aluminium [Fm-3m, No. 225] was studied in r2SCAN meta-GGA, where its cell volume (4 atoms) equals 63.46 Å³ and its volume per atom equals 15.86 Å³.
C18H18Br2N2O2 [P-1, No. 2] was studied in r2SCAN+D3(BJ)-ATM, where its cell volume (42 atoms) equals 425.6 Å³.
Lu2HfO5 [C2/c] was studied in r2SCAN meta-GGA, where its cell volume equals 433.7 Å³ and its number of atoms in the cell equals 32.
Within vdW-DF, GaCuCl4 [I-4, No. 82] (remark: doubtful: it relaxed to a cell whose proportions differ from the given one's by over 8%) is found to have a cell volume of 324.9 Å³ and a number of formula units Z of 2.
Within PET-MAD-S 1.6 (machine-learned potential), Ga3B2NAs4 [R3m, No. 160] is found to have a cell volume (hexagonal axes, Z = 3) of 497.2 Å³.
TlYbZnCl7 [P-1] was studied in r2SCAN meta-GGA, where its cell volume (40 atoms) equals 1152 Å³.
Within PET-OMat-S (machine-learned potential), Co6MoNb [P-6m2, No. 187] is found to have a cell volume (Z = 1) of 94.06 Å³.
Within MEAM (force field), Ni7Co2Fe2Mn [P-4m2, No. 115] is found to have a cell volume of 135.1 Å³, a number of atoms in the cell of 12 and a volume per atom of 11.26 Å³.
Within r2SCAN meta-GGA, Cu5ZrSb [P4/nmm, No. 129] is found to have a cell volume of 206.1 Å³ and a number of atoms in the cell of 14.
Pd2Pt6Zr [Imm2] was studied in PET-MAD-S 1.6 (machine-learned potential), where its cell volume equals 283.0 Å³ and its number of formula units Z equals 2.
La3Co2Ni11Si2 [Cmmm] was studied in DFT (PBE), where its cell volume (36 atoms) equals 519.8 Å³.
Be5CO5 [Cm, No. 8] was studied in r2SCAN meta-GGA, where its cell volume (44 atoms) equals 304.0 Å³.